{"formula": "Sr3SbBO3", "sg": "P63/mmc", "case": "Li on Sr's site, site 4f at 1/3 2/3 0.61, in the growth that favours it most", "xc": "r2SCAN with HSE06 band edges", "remark": "further charges may be stable", "defect formation energy E^f for a mid-gap Fermi level [eV]": 0.51}
{"formula": "Y5Ag3", "sg": "P4/mmm", "xc": "r²SCAN", "dNN(Y–Ag) [Å]": 3.12}
{"formula": "rock-salt lithium iodide", "case": "Schottky defect", "xc": "RPA+ on HSE06's orbitals", "E_form for widely separated, fully ionized defects [eV]": 1.10}
{"formula": "InSc2YAs", "sg": "P4/mmm", "xc": "SevenNet-0 (machine-learned potential)", "minimum optical phonon frequency ω_min at the Γ point (imaginary modes negative) [cm-1]": -66.87}
{"formula": "CuAgLa2O2Se2", "sg": "P-4m2", "xc": "r2SCAN shifted to the HSE06 gap", "ordinary-ray index of refraction at a wavelength of 589 nm": 2.78, "refractive index along the c axis at 589 nm": 2.71}
{"formula": "Ga2Fe4Mn2C", "sg": "P4/mmm", "xc": "r2SCAN with spin–orbit coupling", "magnetic polarization J (spin only) [T]": 1.77}
{"formula": "TlBa2O7H7", "sg": "C2/c", "xc": "r²SCAN", "elastic constant C46 [GPa]": -5.8}
{"formula": "ZnLi2GeSe4", "sg": "I-42m", "xc": "evGW@r2SCAN", "calculated minimum direct band gap [eV]": 3.188, "lab value": "ZnLi2GeSe4 (monoclinic, Pc): band gap 1.86 eV"}
{"formula": "Y2Ni4In3", "sg": "Cmce", "xc": "r²SCAN", "orbital-resolved DOS at EF for Y 4d (eV⁻¹ per Y atom)": 0.52, "orbital-resolved DOS at EF for Ni 3d (eV⁻¹ per Ni atom)": 0.59, "orbital-resolved DOS at EF for In 5s (eV⁻¹ per In atom)": 0.041, "orbital-resolved DOS at EF for In 5p (eV⁻¹ per In atom)": 0.43}
{"formula": "ordered MgSe0.75S0.25", "sg": "R3m", "xc": "r²SCAN", "volume [Å³/atom]": 25}
{"formula": "CaBi2Ta2O9", "sg": "Cmc21", "xc": "r²SCAN", "G [GPa]": 67.3, "Young's modulus (Y) [GPa]": 159, "transverse contraction ratio": 0.18, "theoretical density [g cm⁻³]": 8.55, "bulk modulus under hydrostatic loading [GPa]": 81.3, "Ranganathan–Ostoja-Starzewski anisotropy index": 0.24}
{"formula": "UGaI4", "sg": "C2/m", "xc": "r2SCAN+rVV10", "electron effective mass [m_e]": 0.91}